{"compound": "BaGaBi", "space_group": "P3m1", "method": "DFT-r2SCAN", "unit cell volume [Å³]": 102.1, "number of formula units Z": 1, "volume per atom [Å³]": 34.04}
{"compound": "LiCuTi4S8", "space_group": "F-43m", "method": "SevenNet-l3i5 (machine-learned potential)", "unit cell volume (56 atoms) [Å³]": 1026, "volume per atom [Å³]": 18.32}
{"compound": "rock-salt RbCl", "method": "DFT-r2SCAN", "unit cell volume (Z = 4) [Å³]": 288.3, "volume per atom [Å³]": 36.04}
{"compound": "CoIr7Ge8", "space_group": "R3", "method": "SevenNet-0 (machine-learned potential)", "unit cell volume (hexagonal axes, 48 atoms) [Å³]": 749.9}
{"compound": "Na2CdSiSe4", "space_group": "C2", "method": "HSE06+D3", "unit cell volume (16 atoms) [Å³]": 387.4, "volume per atom [Å³]": 24.21}
{"compound": "Ta3Rh", "space_group": "Pm-3n", "method": "OFR2", "unit cell volume [Å³]": 134.1, "number of formula units Z": 2}
{"compound": "1T-TaSe2", "method": "sX-LDA", "unit cell volume (3 atoms) [Å³]": 62.67, "volume per atom [Å³]": 20.89}
{"compound": "Li2Al2SiO6", "space_group": "Cc", "method": "DFT-HSE06", "unit cell volume (Z = 4) [Å³]": 467.3}
{"compound": "Mo4Te5S3", "space_group": "Cm", "method": "rev-vdW-DF2", "unit cell volume [Å³]": 555.8, "number of formula units Z": 2}
{"compound": "Ba3SrLa2O6", "space_group": "C2", "method": "DFT-PBEsol", "unit cell volume (24 atoms) [Å³]": 441.2}
{"compound": "Ta2Au", "space_group": "Fmmm", "method": "DFT-PBEsol", "unit cell volume [Å³]": 206.8, "number of formula units Z": 4}
{"compound": "Na2ScPS4", "space_group": "P2/m", "method": "DFT-HSE06", "unit cell volume (Z = 1) [Å³]": 154.5}